Compound, Space group, Method, Result, experiment
Hf6GeBi2, P-62m, r2SCAN, energy above hull 18 meV/atom; cohesive energy 5.54 eV/atom; states at Fermi level 0.37 per eV per atom; unenhanced Sommerfeld coefficient 7.83 mJ/(mol K²); density 13.22 g/cm³; formation energy with spin-orbit coupling -0.346 eV/atom, -
SrGa, Cmcm, r2SCAN, energy above hull 25 meV/atom; cohesive energy 2.79 eV/atom; states at Fermi level 0.80 per eV per atom; unenhanced Sommerfeld coefficient 3.78 mJ/(mol K²); density 4.18 g/cm³, -
Bi1 Mg3, P6₃/mmc, r2SCAN, energy above hull 122 meV/atom; cohesive energy 1.93 eV/atom; states at Fermi level 0.40 per eV per atom; unenhanced Sommerfeld coefficient 3.72 mJ/(mol K²); density 4.86 g/cm³; formation energy with spin-orbit coupling -0.056 eV/atom, -
H2 V1, I4/mmm, r2SCAN, energy above hull 0.0 meV/atom; cohesive energy 3.40 eV/atom; states at Fermi level 0.41 per eV per atom; unenhanced Sommerfeld coefficient 2.91 mJ/(mol K²); density 4.44 g/cm³, "H2 V1 (Fm-3m): cohesive energy = 3.42 eV per atom, density = 4.51 g/cm³"
Bi3 In3 La2, Pmmm, r2SCAN+rVV10, energy above hull 24 meV/atom; cohesive energy 3.64 eV/atom; states at Fermi level 0.45 per eV per atom; unenhanced Sommerfeld coefficient 8.40 mJ/(mol K²); density 8.98 g/cm³; formation energy with spin-orbit coupling -0.637 eV/atom, -
Cu1 Ru1 Y2, P4/mmm, r2SCAN, energy above hull 0.0 meV/atom; cohesive energy 4.92 eV/atom; states at Fermi level 0.67 per eV per atom; unenhanced Sommerfeld coefficient 6.28 mJ/(mol K²); density 7.01 g/cm³, -
W4Rh5Zn, P4/mmm, r2SCAN, energy above hull 30 meV/atom; cohesive energy 6.28 eV/atom; states at Fermi level 0.45 per eV per atom; unenhanced Sommerfeld coefficient 10.6 mJ/(mol K²); density 15.2 g/cm³; formation energy with spin-orbit coupling -0.218 eV/atom, -
Ag1 In6 Sr2, P3̄m1, r2SCAN, energy above hull 44 meV/atom; cohesive energy 2.72 eV/atom; states at Fermi level 0.44 per eV per atom; unenhanced Sommerfeld coefficient 9.27 mJ/(mol K²); density 6.60 g/cm³, -